formula & space group & method & result \\
\hline
cubic HfNi$_4$Zn & F$\bar{4}$3m, No. 216 & r²SCAN & mean atoms-in-molecules (AIM) basin volume for Hf 12.8 Å³; mean atoms-in-molecules (AIM) basin volume for Ni 12.3 Å³; mean atoms-in-molecules (AIM) basin volume for Zn 12.8 Å³ \\
monoclinic RbVP$_2$O$_7$ & P2$_1$/c, No. 14 & r²SCAN+U & mean atoms-in-molecules (AIM) basin volume for Rb 25.5 Å³; mean atoms-in-molecules (AIM) basin volume for V 8.0 Å³; mean atoms-in-molecules (AIM) basin volume for P 2.8 Å³; mean atoms-in-molecules (AIM) basin volume for O 15.6 Å³ \\
tetragonal Ti$_3$Mn$_5$B$_2$ & P4/mbm, No. 127 & r²SCAN & mean atoms-in-molecules (AIM) basin volume for Ti 10.3 Å³; mean atoms-in-molecules (AIM) basin volume for Mn 13.5 Å³; mean atoms-in-molecules (AIM) basin volume for B 10.3 Å³ \\
tetragonal TiPt$_8$ & I4/mmm, No. 139 & r²SCAN & mean atoms-in-molecules (AIM) basin volume for Ti 8.5 Å³; mean atoms-in-molecules (AIM) basin volume for Pt 16.0 Å³ \\
orthorhombic Ti$_3$NbZn$_4$ & Pmmm, No. 47 & r²SCAN & mean atoms-in-molecules (AIM) basin volume for Ti 12.0 Å³; mean atoms-in-molecules (AIM) basin volume for Nb 17.0 Å³; mean atoms-in-molecules (AIM) basin volume for Zn 17.6 Å³ \\
hexagonal RbTaTe$_3$ & P6$_3$/mmc, No. 194 & r²SCAN+rVV10 & mean atoms-in-molecules (AIM) basin volume for Rb 29.0 Å³; mean atoms-in-molecules (AIM) basin volume for Ta 15.3 Å³; mean atoms-in-molecules (AIM) basin volume for Te 42.1 Å³ \\
monoclinic C$_2$H$_{10}$Cl$_2$N$_2$O & P2$_1$/c, No. 14 & r²SCAN+rVV10 & mean atoms-in-molecules (AIM) basin volume for C 7.8 Å³; mean atoms-in-molecules (AIM) basin volume for H 3.7 Å³; mean atoms-in-molecules (AIM) basin volume for O 15.0 Å³; mean atoms-in-molecules (AIM) basin volume for N 10.7 Å³; mean atoms-in-molecules (AIM) basin volume for Cl 32.9 Å³ \\
tetragonal Sc$_3$TiCo$_4$ & P4/mmm, No. 123 & r²SCAN & mean atoms-in-molecules (AIM) basin volume for Sc 10.6 Å³; mean atoms-in-molecules (AIM) basin volume for Ti 10.3 Å³; mean atoms-in-molecules (AIM) basin volume for Co 19.3 Å³ \\
hexagonal HfTiSn & P6$_3$/mmc, No. 194 & r²SCAN & mean atoms-in-molecules (AIM) basin volume for Hf 18.3 Å³; mean atoms-in-molecules (AIM) basin volume for Ti 13.2 Å³; mean atoms-in-molecules (AIM) basin volume for Sn 27.4 Å³ \\
hexagonal Sr$_5$Al$_5$Bi & P$\bar{6}$m2, No. 187 & r²SCAN & mean atoms-in-molecules (AIM) basin volume for Sr 22.4 Å³; mean atoms-in-molecules (AIM) basin volume for Al 29.1 Å³; mean atoms-in-molecules (AIM) basin volume for Bi 63.5 Å³ \\
tetragonal WNiPt$_{14}$ & P4/mmm, No. 123 & r²SCAN & mean atoms-in-molecules (AIM) basin volume for W 12.1 Å³; mean atoms-in-molecules (AIM) basin volume for Ni 9.9 Å³; mean atoms-in-molecules (AIM) basin volume for Pt 15.6 Å³ \\
monoclinic Ba$_3$PdAg$_3$ & C2/m, No. 12 & r²SCAN & mean atoms-in-molecules (AIM) basin volume for Ba 31.5 Å³; mean atoms-in-molecules (AIM) basin volume for Pd 30.2 Å³; mean atoms-in-molecules (AIM) basin volume for Ag 34.5 Å³ \\
tetragonal Pd$_5$BiTe & P4/mmm, No. 123 & r²SCAN & mean atoms-in-molecules (AIM) basin volume for Pd 17.9 Å³; mean atoms-in-molecules (AIM) basin volume for Bi 19.8 Å³; mean atoms-in-molecules (AIM) basin volume for Te 19.9 Å³ \\
tetragonal Cs$_2$RbHg$_2$F$_7$ & I4/mmm, No. 139 & r²SCAN & mean atoms-in-molecules (AIM) basin volume for Cs 35.6 Å³; mean atoms-in-molecules (AIM) basin volume for Rb 26.7 Å³; mean atoms-in-molecules (AIM) basin volume for Hg 17.4 Å³; mean atoms-in-molecules (AIM) basin volume for F 16.1 Å³ \\
tetragonal YPd$_5$Ge & P4/mmm, No. 123 & r²SCAN & mean atoms-in-molecules (AIM) basin volume for Y 13.2 Å³; mean atoms-in-molecules (AIM) basin volume for Pd 18.3 Å³; mean atoms-in-molecules (AIM) basin volume for Ge 12.8 Å³ \\
orthorhombic RbBrO$_4$ & Pnma, No. 62 & r²SCAN & mean atoms-in-molecules (AIM) basin volume for Rb 26.0 Å³; mean atoms-in-molecules (AIM) basin volume for Br 9.4 Å³; mean atoms-in-molecules (AIM) basin volume for O 18.2 Å³ \\
hexagonal Sc$_3$Pt$_2$In$_3$ & P$\bar{6}$2m, No. 189 & r²SCAN & mean atoms-in-molecules (AIM) basin volume for Sc 11.2 Å³; mean atoms-in-molecules (AIM) basin volume for Pt 26.5 Å³; mean atoms-in-molecules (AIM) basin volume for In 25.2 Å³ \\
monoclinic C19H16ClRh & C2 & r²SCAN+rVV10 & mean atoms-in-molecules (AIM) basin volume for Rh 18.3 Å³; mean atoms-in-molecules (AIM) basin volume for C 10.4 Å³; mean atoms-in-molecules (AIM) basin volume for H 6.8 Å³; mean atoms-in-molecules (AIM) basin volume for Cl 29.0 Å³ \\
tetragonal Ca$_2$MgZn$_3$Sn$_4$ & P$\bar{4}$m2, No. 115 & r²SCAN & mean atoms-in-molecules (AIM) basin volume for Ca 16.3 Å³; mean atoms-in-molecules (AIM) basin volume for Mg 7.2 Å³; mean atoms-in-molecules (AIM) basin volume for Zn 20.2 Å³; mean atoms-in-molecules (AIM) basin volume for Sn 35.1 Å³ \\
Ta3AlB4 & Pmmm & r²SCAN & mean atoms-in-molecules (AIM) basin volume for Ta 13.6 Å³; mean atoms-in-molecules (AIM) basin volume for Al 8.8 Å³; mean atoms-in-molecules (AIM) basin volume for B 9.2 Å³ \\
monoclinic Ni$_2$Ru$_4$Pt$_3$ & C2/m, No. 12 & r²SCAN & mean atoms-in-molecules (AIM) basin volume for Ni 10.2 Å³; mean atoms-in-molecules (AIM) basin volume for Ru 13.3 Å³; mean atoms-in-molecules (AIM) basin volume for Pt 15.9 Å³ \\
RbK2LiCl4 & Cmcm & r²SCAN+rVV10 & mean atoms-in-molecules (AIM) basin volume for Rb 30.1 Å³; mean atoms-in-molecules (AIM) basin volume for K 20.5 Å³; mean atoms-in-molecules (AIM) basin volume for Li 3.7 Å³; mean atoms-in-molecules (AIM) basin volume for Cl 39.0 Å³ \\
Ti2Ni5Ir & Pbam & r²SCAN & mean atoms-in-molecules (AIM) basin volume for Ti 8.7 Å³; mean atoms-in-molecules (AIM) basin volume for Ni 12.0 Å³; mean atoms-in-molecules (AIM) basin volume for Ir 17.9 Å³ \\
C15H16N2O3S & P-1 & r²SCAN+rVV10 & mean atoms-in-molecules (AIM) basin volume for C 10.3 Å³; mean atoms-in-molecules (AIM) basin volume for H 6.2 Å³; mean atoms-in-molecules (AIM) basin volume for O 17.6 Å³; mean atoms-in-molecules (AIM) basin volume for N 13.4 Å³; mean atoms-in-molecules (AIM) basin volume for S 5.5 Å³ \\
trigonal Cs$_2$PtHgH$_6$ & P$\bar{3}$m1, No. 164 & r²SCAN & mean atoms-in-molecules (AIM) basin volume for Cs 40.5 Å³; mean atoms-in-molecules (AIM) basin volume for Pt 20.9 Å³; mean atoms-in-molecules (AIM) basin volume for Hg 49.7 Å³; mean atoms-in-molecules (AIM) basin volume for H 10.6 Å³ \\
Am2TiO4 & I4/mmm & r²SCAN+U & mean atoms-in-molecules (AIM) basin volume for Am 19.4 Å³; mean atoms-in-molecules (AIM) basin volume for Ti 6.9 Å³; mean atoms-in-molecules (AIM) basin volume for O 12.1 Å³ \\
monoclinic PtIr$_2$Te$_6$ & C2/m, No. 12 & r²SCAN+rVV10 & mean atoms-in-molecules (AIM) basin volume for Pt 21.2 Å³; mean atoms-in-molecules (AIM) basin volume for Ir 20.7 Å³; mean atoms-in-molecules (AIM) basin volume for Te 26.4 Å³ \\
orthorhombic ScFeGa$_2$ & Pnma, No. 62 & r²SCAN & mean atoms-in-molecules (AIM) basin volume for Sc 11.4 Å³; mean atoms-in-molecules (AIM) basin volume for Fe 15.4 Å³; mean atoms-in-molecules (AIM) basin volume for Ga 18.8 Å³ \\
trigonal Sc$_2$Ir$_3$In & P$\bar{3}$m1, No. 164 & r²SCAN & mean atoms-in-molecules (AIM) basin volume for Sc 9.3 Å³; mean atoms-in-molecules (AIM) basin volume for Ir 22.1 Å³; mean atoms-in-molecules (AIM) basin volume for In 14.3 Å³ \\
La2NiPtC & P4/mmm & r²SCAN & mean atoms-in-molecules (AIM) basin volume for La 21.1 Å³; mean atoms-in-molecules (AIM) basin volume for Ni 16.4 Å³; mean atoms-in-molecules (AIM) basin volume for Pt 30.3 Å³; mean atoms-in-molecules (AIM) basin volume for C 13.1 Å³ \\
rhombohedral CeUO$_4$ & R$\bar{3}$m, No. 166 & r²SCAN+U & mean atoms-in-molecules (AIM) basin volume for Ce 16.7 Å³; mean atoms-in-molecules (AIM) basin volume for U 14.9 Å³; mean atoms-in-molecules (AIM) basin volume for O 12.7 Å³ \\
Ti2RuPd & P4/mmm & r²SCAN & mean atoms-in-molecules (AIM) basin volume for Ti 9.7 Å³; mean atoms-in-molecules (AIM) basin volume for Ru 20.9 Å³; mean atoms-in-molecules (AIM) basin volume for Pd 19.6 Å³ \\